Task: estimate the r2SCAN+rVV10 result for a-Ge40S37Si23 (remark: a learned potential made the glass).
Answer: material density 3.30 g/cm3

Task: estimate the DFT-HSE06 result for Ti vacancy in HfTiO4 (P-1).
Answer: (2-/4-) defect level above the top of the valence band 2.27 eV and (2-/4-) defect level below the bottom of the conduction band 2.68 eV

Q: What does DFT-r2SCAN give for Sr3Al2P4 (C2/c) (temperature: 600 K)?
A: The lattice thermal conductivity is 1.3 W/(m K), the lattice thermal conductivity without isotope scattering is 1.3 W/(m K), the lattice contribution to the thermal conductivity with 100 nm grains is 1.0 W/(m K), the phonon thermal diffusivity Dph is 0.83 mm²/s, the isochoric heat capacity Cv is 1.62 MJ/(m³ K) and the heat-capacity-weighted anharmonic linewidth (% of frequency) is 3.7.

Task: estimate the DFT-r2SCAN result for La2Ru2B2C (C2/m).
Answer: bare plasma frequency ωpl 2.81 eV, square root of the mean-square Fermi velocity 3.39 ×10⁵ m/s, ρλ 23.0 ×10⁻¹⁶ Ω m², minimum plasma frequency 1.71 eV, ħω_p (max) 3.55 eV and figure of merit ρλ along the optimal transport axis 15.4 ×10⁻¹⁶ Ω m²

Task: estimate the r2SCAN+rVV10 result for AgCuIn2Se4 (I-42m) (temperature: 300 K).
Answer: force from third-order IFCs as % of that from second-order IFCs at classical thermal displacements 24, 4ph percentage of the scattering rate of heat-carrying modes 36 and percentage contribution of tunneling to thermal conductivity 6

Q: What does PET-MAD-S 1.6 (machine-learned potential) give for ordered Cd0.25Zn0.75Se0.75Te0.25 (R3m)?
A: The elastic tensor component C44 is 20.54 GPa, the isotropic Poisson ratio (VRH) is 0.304, the longitudinal sound velocity vl (polycrystalline) is 3.932 km/s, the polycrystalline shear wave velocity is 2.088 km/s and the θD from the mean sound velocity is 235.7 K.

Task: estimate the DFT-r2SCAN result for CuBSeS (Cc) (temperature: 300 K).
Answer: lattice thermal conductivity along the a axis within a single 100 nm grain 3.6 W/(m K), lattice thermal conductivity along the b axis within a single 100 nm grain 3.2 W/(m K) and c-axis lattice thermal conductivity of a single 100 nm grain 3.9 W/(m K)

Q: What does DFT-r2SCAN give for La2RhPd2 (Amm2)?
A: The mean imaginary dielectric constant ε₂ due to interband transitions at wavelengths of 800 to 2500 nm is 25.

Q: What does DFT-HSE06 give for Pb4GeS4Se (R3m) (constrained to the Pb4SnS4Se lattice)?
A: The lowest optical-branch frequency at the BZ center (negative for an imaginary mode) is -65.33 cm^-1.

Q: What does r2SCAN+rVV10 give for Cs2SnAs (Pbcm)?
A: The DOS at EF with SOC is 0.11 per eV per atom.

Q: What does r2SCAN+rVV10 give for Pt (001)/Ga2O3 (100) (β-gallia structure)?
A: The interface distance d_int is 2.29 Å.

Q: What does DFT-r2SCAN give for CoIr (I41/amd)?
A: The magnitude of the Co spin magnetic moment with spin-orbit coupling is 1.84 μ_B and the spin contribution to the total magnetic moment with SOC is 1.85 μB per formula unit.

Task: estimate the DFT-r2SCAN result for CoW23N48 (C2) (remark: the magnetic order is undecided).
Answer: maximum magnetic moment on an individual atom 0.29 μ_B, saturation magnetization 0.01 T, Fermi-level spin polarization magnitude 97 % and energy of the lowest non-ferromagnetic order relative to the ferromagnetic state 3 meV per magnetic atom

Q: What does r2SCAN and PBEsol give for GdBi2O4Cl (P4/mmm)?
A: The ωLO,max is 523 cm^-1.

Task: estimate the DFT-r2SCAN result for BiAlTeO6 (P312).
Answer: ∂Eg/∂p 9.3 meV/GPa, calculated volume deformation potential of the band gap aV -1.41 eV, calculated dE_g^dir/d ln V -1.18 eV and bulk modulus 152 GPa

Task: estimate the DFT-r2SCAN result for Rh2IrAu (P4/mmm).
Answer: R(450 nm) 70 %, R(550 nm) 77 %, R(633 nm) 78 % and R(650 nm) 78 %

Q: What does r2SCAN with HSE06 band edges give for interstitial H in LaGaOS2 (Pbcm)?
A: The (+/-) defect level above the top of the valence band is 1.97 eV and the (+/-) defect level below the bottom of the conduction band is 1.07 eV.

Q: What does r2SCAN+U give for NiAs2O6 (P-31m)?
A: The effective mass of holes in the a–b plane is 9.5 mₑ and the mh* along c is 1.5 mₑ.

Task: estimate the r2SCAN+SOC result for holes in Ag(XeF2)2(PF6) (I4/mcm).
Answer: maximum S²σ/τ at 300 K 18 ×10¹⁰ W/(m K² s), maximum S²σ/τ at 600 K 29 ×10¹⁰ W/(m K² s) and maximum S²σ/τ at 900 K 35 ×10¹⁰ W/(m K² s)

Task: estimate the PBEsol+SOC result for HfTi2N (Cmmm).
Answer: plasma frequency 3.5 eV, root mean square electron velocity on the Fermi surface 0.43 ×10⁶ m/s, logarithmic average phonon frequency ω_log 27 meV, coupling-weighted RMS phonon energy 37 meV, Eliashberg function moment 2∫ω α²F(ω) dω 280 meV² and phonon energy at which the cumulative electron-phonon coupling λ(ω) reaches half its total 29 meV

Q: What does r2SCAN+rVV10 give for RuHCl6 (C2/m)?
A: The calculated smallest direct gap is 0.80 eV.

Task: estimate the DFT-r2SCAN result for CaLaPd2P2 (P-3m1).
Answer: magnitude of e²qQ/h at the La site 11.3 MHz, highest nuclear quadrupole resonance frequency of lanthanum 2.42 MHz, Vzz at the P nucleus -3.75 ×10²¹ V/m² and asymmetry parameter of the electric field gradient at P 0.00

Task: estimate the HSE06+SOC result for the junction between Al0.0625Ga0.9375As0.1875P0.625Sb0.1875 and Ge0.875Sn0.125 grown on GaAs(110) (remark: this method failed a lab check: barrier for electrons).
Answer: CBO (Ge0.875Sn0.125 relative to Al0.0625Ga0.9375As0.1875P0.625Sb0.1875) -0.460 eV

Q: What does OFR2 give for Hf2ZrSSe5 (P3m1) (constrained to the Hf2TiSSe5 lattice)?
A: The calculated band-gap energy is 0.2 eV.

Task: estimate the r2SCAN+U+rVV10 result for CuC2O4·3H2O (Pcca).
Answer: Vzz at the Cu nucleus -23.4 ×10²¹ V/m², asymmetry parameter of the electric field gradient at Cu 0.00, magnitude of e²qQ/h at the Cu site 124 MHz, highest nuclear quadrupole resonance frequency of copper 62.1 MHz, Vzz at the C nucleus 3.82 ×10²¹ V/m² and asymmetry parameter of the electric field gradient at C 0.35

Q: What does DFT-r2SCAN give for LaBiO3 (Pnma)?
A: The 1D u_rms(La) at 298 K is 0.084 Å, the 1D u_rms(Bi) at 298 K is 0.091 Å and the 1D u_rms(O) at 298 K is 0.114 Å.

Q: What does r2SCAN+rVV10 give for Dy3CdO2(BH4)2Br3F2 (P3)?
A: The m*_DOS,e is 0.87 mₑ, the hole density-of-states effective mass is 2.91 mₑ, the smallest splitting between the lowest and next conduction bands near the conduction band minimum is 1.88 eV, the lightest principal electron mass is 0.43 mₑ, the energy separation between the CBM and the opposite-spin conduction band edge is 0.00 eV and the energy separation to the next conduction band at the CBM is 1.96 eV.

Task: estimate the r2SCAN+rVV10 result for IrSb3 (110) on a CdZnTe2 (100) [zincblende (110)] substrate.
Answer: shortest interatomic distance across the interface 2.50 Å

Task: estimate the DFT-r2SCAN result for ordered Sr0.5Ca0.5Ga (Cmcm).
Answer: partial DOS of Sr 4d states at EF per eV and Sr atom 0.74, partial DOS of Ca 3d states at EF per eV and Ca atom 0.60, partial DOS of Ga 4s states at EF per eV and Ga atom 0.027 and partial DOS of Ga 4p states at EF per eV and Ga atom 1.06

Q: What does DFT-r2SCAN give for Ta2MoLi (P4/mmm)?
A: The D_calc is 12.00 g/cm3, the average nearest-neighbor distance is 2.753 Å, the lattice parameter along the a axis is 3.250 Å, the lattice constant c is 6.089 Å and the Li-site bond length averaged over the 14 nearest neighbours is 2.943 Å.

Task: estimate the NEVPT2 result for KBaGaTeO6 (F-43m).
Answer: Cr³⁺ ⁴T2 band energy 1.57 eV and Cr(III) ⁴T1(F) vertical excitation energy 2.48 eV

Task: estimate the DFT-r2SCAN result for Ti5Rh6Zn (Immm).
Answer: mean imaginary dielectric constant ε₂ due to interband transitions at wavelengths of 800 to 2500 nm 34